DFT results

| Formula | Symmetry | System | Functional | Remark | Net magnetic moment [μB per atom] |
|---|---|---|---|---|---|
| sodium zinc tantalum fluoride NaZn₂Ta₂F₁₅ | #167 | - | r2SCAN | - | 0.0 |
| Zn₈Fe₄SbO₃₂P₇ | #1 | - | r2SCANh | the magnetic order is undecided | 0.3 |
| Sr18Ni6O29 | Pmmm | - | r2SCAN | the magnetic order is undecided | 0.1 |
| cobalt indium titanium oxide CoIn₂TiO₆ | #146 | +1.5% isotropic strain within the (0001) plane | HSE06 | - | 0.3 |
| Co2CrS4 | I-42m | - | TM | - | 0.4 |
| Mn₂N (dimanganese nitride) | #162 | - | r2SCAN | - | 0.0 |
| TaCu₇LaBa₁₆Te₇O₄₈ | #10 | - | r2SCAN+U | the magnetic order is undecided | 0.0 |
| TlBiS2 | R-3m | - | r2SCAN | - | 0.0 |
| Co-Ir compound Co₅Ir₂ | #12 | - | r2SCAN | - | 1.7 |
| Ru-Zn compound RuZn₅ | #65 | - | r2SCAN | - | 0.0 |
| NpBr₂Cl₃ | #44 | - | r2SCAN+rVV10 | - | 0.0 |
| silver chromium sulfide AgCr₂S₄ | #12 | - | r2SCAN | - | 0.7 |